Calculated properties

orthorhombic Cu₂Al (space group Cmmm); HSE06 (remark: doubtful: it relaxed to a cell whose proportions differ from the given one's by over 8%); conventional cell volume: 152.6 Å³; number of atoms in the cell: 12
chlorargyrite (AgCl); r²SCAN; volume of the unit cell: 170.5 Å³; number of formula units Z: 4
wurtzite BAs (space group P6₃mc); PBEsol; unit-cell volume: 54.12 Å³; number of formula units Z: 2
rhombohedral KPd₂Se₃ (space group R3̄m); r²SCAN; cell volume (hexagonal axes, Z = 6): 918.0 Å³; volume per atom: 25.50 Å³